Computed values

| crystal | space group | method | result |
|---|---|---|---|
| Sc6Hf(CN2)2N6 | C2/m | r2SCAN meta-GGA | volume of the unit cell 475.4 Å³; number of atoms in the cell 38; volume per atom 12.51 Å³ |
| Sc2TaTi3Fe6 | I4mm | r2SCAN meta-GGA | volume of the unit cell (Z = 2) 326.4 Å³ |
| La2PtNiZn4 | Amm2 | PET-OMat-S (machine-learned potential) | volume of the unit cell (Z = 2) 316.1 Å³ |
| Cd3BeTe4 | Pmn21 | HSE06 hybrid DFT | volume of the unit cell 504.3 Å³; number of formula units Z 2 |
| LaAuAlSi2 | I4mm | BLYP | volume of the unit cell (Z = 2) 216.9 Å³ |
| In5AlP5Sb | P3m1 | DFT (PBEsol) | volume of the unit cell 310.9 Å³; number of atoms in the cell 12 |
| Mg7Ge2Bi2 | P-4m2 | HSE06 hybrid DFT | volume of the unit cell 284.0 Å³; number of atoms in the cell 11; volume per atom 25.82 Å³ |
| Hf3MoN2 | Imm2 | DFT-LDA | volume of the unit cell 169.4 Å³; number of formula units Z 2 |